Calculated properties

ThHfO4 [C2/c]
functional: an independent-particle absorption spectrum (r2SCAN, shifted to HSE06's gap)
absorption coefficient at 589 nm: 0.00 per μm
birefringence at 589 nm: 0.041
computed height of the onset of absorption above the band gap: 0.13 eV

InTiO(PO4) [Pna21]
functional: r2SCAN+rVV10 with independent particles and HSE06's gap
absorption coefficient at 589 nm: 0.00 per μm